DFT results

MoH3F3 (R3m) was studied in evGW0@r²SCAN, where its calculated band gap equals 5.30 eV.
Within r²SCAN+rVV10, Bi2AuSe2 (P21/m) is found to have a heat of formation of -0.18 eV atom⁻¹.
Within r²SCAN with HSE06 band edges, a V_As center in SrGa2As2 (P2/m) (defect on 2n (0.24, 0.5, 0.02), at its most favourable allowed chemical potentials) is found to have a defect formation energy of the -1 charge state for E_F at the valence band edge of 2.59 eV and a defect formation energy of the -3 charge state for E_F at the valence band edge of 4.11 eV.
Sr2AlAsO6 (Fm-3m) (+2% uniaxial strain along [111], other dimensions held) was studied in LDA, where its calculated band gap equals 0.92 eV.